DFT-HSE06 run on ferroelectric orthorhombic HfO2, complex formed by a Sc dopant on a Hf site and a Mg dopant on a Hf site (remark: the host may rearrange around Mg_Hf–Sc_Hf(+1); shallow levels aren't counted) finished: maximum stable charge = 1 e
DFT-HSE06 run on Ba2GaTe (space group No. 63) finished: maximum absolute site-projected moment within Ga spheres = 0.17 μB
r2SCAN + spin-orbit coupling run on FeNi9V2 (space group No. 123) finished: upper limit of the energy product = 61 kJ/m³, spin-only magnetisation = 0.55 T
r2SCAN+U run on Sr2MnSbO6 (space group I4/m) finished: Curie temp. = 53 K, TMF = 66 K, paramagnetic Curie–Weiss temperature = 66 K, bandwidth of the spin-wave dispersion = 11 meV, spin-wave stiffness constant D = 44 meV Å², magnetic exchange stiffness (Aex) = 0.57 pJ/m
AMSET without the carriers' screening of phonons (r2SCAN's bands fitted to HSE06's, with spin-orbit coupling) run on Sn3SeS2 (space group Pnma), temperature: 900, bands: hse06, carriers: electrons, doping: 19 finished: AMSET-calculated electron mobility μe at 900 K = 42 cm2/V·s, electron mobility μe at 900 K along the second-highest-mobility axis (AMSET) = 47 cm2/V·s, Fröhlich scattering fraction for electrons in the impurity-free crystal at 900 K = 96 %, electron POP scattering rate at 900 K (undoped crystal) = 133.2 per ps, AMSET carrier mobility at an n-type doping level of 10¹⁹ cm⁻³ and T = 900 K = 40 cm2/V·s, electron conductivity σn at 900 K (10¹⁹ electrons/cm³, AMSET) = 64 S/cm
r2SCAN+rVV10 run on O4Sn3 (space group No. 14) finished: occupation n_5s per Sn atom = 1.2, barycentre of the filled part of the Sn 5s band referenced to the valence band edge Ev = -5.01 eV, occupation n_5p per Sn atom = 1.2, barycentre of the filled part of the Sn 5p band referenced to the valence band edge Ev = -3.62 eV, occupation n_2p per O atom = 5.0, barycentre of the filled part of the O 2p band referenced to the valence band edge Ev = -3.63 eV
DFT-r2SCAN run on LaCu3Zn2 (space group Cmcm) finished: optical dielectric constant (real part, 633 nm) = -6.9, imaginary relative permittivity (2nk) at 633 nm = 16
r2SCAN+rVV10 with HSE06 band edges run on ZrS3 (space group Cmcm), F on S's site, site 4c at 0 0.72 0.25, in the growth that favours it most finished: formation energy in the +1 charge state with the Fermi level at the valence band maximum = 0.20 eV, formation energy in the -1 charge state with the Fermi level at the valence band maximum = 3.14 eV
r2SCAN + spin-orbit coupling run on Ta2NiS5 (space group Cmcm), electrons (remark: The undoped crystal's own electrons and holes change the coefficient by 10 μV/K or more up to 10²⁰ per cm³ at 300 K, up to 10²⁰ at 600 K and up to 10²¹ at 900 K, and the second set's often at heavier doping and lower temperature too. Those values hang on the gap, and on giving electrons and holes the same relaxation time. r2SCAN usually makes a gap too narrow. HSE06 gives these bands a gap of 0.46 eV) finished: thermopower at room temperature for a doping level of 1e+18 cm⁻³ = -5 μV K⁻¹, thermopower at room temperature for a doping level of 1e+19 cm⁻³ = -13 μV K⁻¹, thermopower at room temperature for a doping level of 1e+20 cm⁻³ = -79 μV K⁻¹, thermopower at room temperature for a doping level of 1e+21 cm⁻³ = -44 μV K⁻¹
r2SCAN + spin-orbit coupling run on Ag2Al2Te3S (space group C2), holes finished: thermopower at room temperature for a doping level of 1e+18 cm⁻³ = 430 μV K⁻¹, thermopower at room temperature for a doping level of 1e+19 cm⁻³ = 242 μV K⁻¹, thermopower at room temperature for a doping level of 1e+20 cm⁻³ = 112 μV K⁻¹, thermopower at room temperature for a doping level of 1e+21 cm⁻³ = 81 μV K⁻¹
MACE-MPA-0 (machine-learned potential) run on Au2GeMgO4 (space group No. 82) (remark: without LO-TO splitting) finished: maximum zone-center phonon frequency (no LO-TO splitting) = 693 1/cm
r2SCAN and HSE06 run on orthorhombic CuO6Ta2 (space group No. 47) finished: static dielectric constant = 66